Simulation summary

Q: What does PBEsol give for Rh7Cd (Fm-3m)?
A: The density of states within about 0.2 eV of the Fermi energy is 1.213 states/eV per atom, the shear modulus (VRH average) is 131.5 GPa, the VRH Young's modulus is 337.1 GPa, the elastic stiffness c11 is 377.7 GPa, the elastic stiffness c12 is 197.6 GPa and the elastic stiffness c44 is 169.4 GPa.

Q: What does PBEsol give for FeIn3 (P42/mnm) (remark: without LO-TO splitting)?
A: The highest-frequency Γ mode without LO–TO splitting is 266 cm-1.

Q: What does r2SCAN give for Zr2Al3C4 (P63/mmc)?
A: The ρ_calc is 4.79 g cm⁻³, the decomposition energy ΔEd (compound minus competing phases) is -8 meV atom⁻¹, the cohesive energy (E_coh) is 6.45 eV per atom and the total density of states (TDOS) at EF is 0.10 per eV per atom.
In the lab, Zr2Al3C4 (P63mc) shows a density of 4.73 g/cm³ (ceramic).

Task: estimate the r2SCAN result for AgPt(SO4)2 (C2/m).
Answer: bulk modulus 50 GPa

Q: What does PET-OMat-S (machine-learned potential) give for Zr2Pd4ZnAl (P-3m1)?
A: The volume is 17.3 Å3/atom.

Task: estimate the r2SCAN result for K3Cu3As2 (R-3m).
Answer: Vzz(Cu) -8.67 ×10²¹ V/m², electric field gradient asymmetry η at the copper nucleus 0.14, magnitude of the Cu quadrupole coupling constant 46.1 MHz, frequency of the uppermost Cu NQR line 23.1 MHz, Vzz(As) 0.56 ×10²¹ V/m² and electric field gradient asymmetry η at the arsenic nucleus 0.00

Q: What does BLYP give for CaAl2Se4 (Cccm)?
A: The ΔEf is -1.33 eV per atom.

Task: estimate the r²SCAN shifted to the HSE06 gap result for PaSbH2 (R-3m).
Answer: theoretical absorption edge offset above Eg 0.02 eV, lowest photon energy with direct absorption coefficient α_dir ≥ 10 μm⁻¹ 0.85 eV, direct-transition absorption coefficient α(589 nm) 60 per μm and theoretical maximum power conversion efficiency of a 0.5 μm thick solar cell from direct absorption 16.7 %

Task: estimate the r2SCAN result for MnPd4Al (Cmmm).
Answer: plasma frequency ωp 4.72 eV, rms electron group velocity at EF 6.78 ×10⁵ m/s, resistivity–mean free path product (ρλ) 15.9 ×10⁻¹⁶ Ω m², minimum plasma frequency 3.81 eV, maximum plasma frequency 5.31 eV and ρλ along the most favorable axis 12.7 ×10⁻¹⁶ Ω m²

Q: What does HSE06 give for Rb2AgMg2F7 (I4/mmm)?
A: The theoretical energy gap is 5.42 eV.

Task: estimate the r²SCAN+rVV10 result for an orthorhombic Ag3Sn(100)/β-FeSi2(110) stack (remark: this method failed a lab check: work of separation).
Answer: work of separation 1.95 J m-2

Q: What does r²SCAN+rVV10 shifted to the HSE06 gap give for HfHSeI (R3m)?
A: The theoretical absorption edge offset above Eg is 0.46 eV, the lowest photon energy with direct absorption coefficient α_dir ≥ 10 μm⁻¹ is 2.99 eV, the direct-transition absorption coefficient α(589 nm) is 0.00 per μm and the theoretical maximum power conversion efficiency of a 0.5 μm thick solar cell from direct absorption is 4.2 %.

Task: estimate the r2SCAN result for BaAgIn (C2/m).
Answer: Ba 5p orbital occupancy per atom 6.0, DOS-weighted average of E − EF over occupied Ba 5p states -14.04 eV, Ag 4d orbital occupancy per atom 9.9, DOS-weighted average of E − EF over occupied Ag 4d states -4.74 eV, In 5s orbital occupancy per atom 1.5 and DOS-weighted average of E − EF over occupied In 5s states -5.29 eV

Q: What does r²SCAN+rVV10 give for two-layer CrPS4?
A: The out-of-plane interlayer force constant per unit area is 48.9 GPa/nm, the tangential stiffness is 17.6 GPa/nm and the interlayer gap measured between outermost atom centers is 2.50 Å.

Q: What does HSE06 give for TlAg2AlF6 (R-3)?
A: The theoretical direct gap Eg^dir is 4.22 eV, the theoretical band gap including spin-orbit coupling is 4.10 eV and the theoretical lowest direct bandgap including spin-orbit interaction is 4.10 eV.

Task: estimate the MACE-MPA-0 (machine-learned potential) result for dihafnium sulfide (P63/mmc) (-0.75% biaxial strain in the (0001) plane).
Answer: softest optical mode frequency at q = 0 (negative if unstable) 59.20 cm-1

Task: estimate the PET-MAD-S 1.6 (machine-learned potential) result for In4As2NP (Cm) (at 0.5 GPa).
Answer: softest optical mode frequency at q = 0 (negative if unstable) 44.01 cm-1

Task: estimate the r²SCAN+rVV10 shifted to the HSE06 gap result for Rb4BiPu3Se8 (R-3m).
Answer: theoretical absorption edge offset above Eg 0.05 eV, lowest photon energy with direct absorption coefficient α_dir ≥ 10 μm⁻¹ 3.10 eV, direct-transition absorption coefficient α(589 nm) 0.00 per μm and theoretical maximum power conversion efficiency of a 0.5 μm thick solar cell from direct absorption 10.5 %

Task: estimate the CAM-B3LYP result for PtGe2O4 (P21/c).
Answer: theoretical energy gap 4.34 eV

Task: estimate the r2SCAN result for HfNb5S8 (Pm).
Answer: volume 19.9 Å3/atom

Q: What does r²SCAN shifted to the HSE06 gap give for TaIrCuGa (F-43m)?
A: The long-wavelength refractive index is 4.60, the optical dielectric constant is 21.2, the real part of the complex refractive index at 589 nm is 5.34, the lowest photon energy with direct absorption coefficient α_dir ≥ 1 μm⁻¹ is 1.76 eV, the theoretical absorption edge offset above Eg is 0.80 eV and the lowest photon energy with direct absorption coefficient α_dir ≥ 10 μm⁻¹ is 1.78 eV.

Q: What does r²SCAN+rVV10 give for Sr6P2NCl3 (C2/m)?
A: The effective mass of electrons at an angle of 2° to [10−1] is 0.49 m₀, the effective mass of electrons at an angle of 3° to [101] is 0.56 m₀ and the electron effective mass along [010] is 0.62 m₀.

Q: What does r²SCAN with spin–orbit coupling give for Ba2GeF8 (C2/m)?
A: The r2SCAN band gap with spin-orbit coupling is 7.10 eV.

Q: What does r2SCAN give for Sr3Ni2Zn9 (Immm)?
A: The average Bader charge of Sr is 1.33 e, the average Bader charge of Ni is -0.48 e and the average Bader charge of Zn is -0.34 e.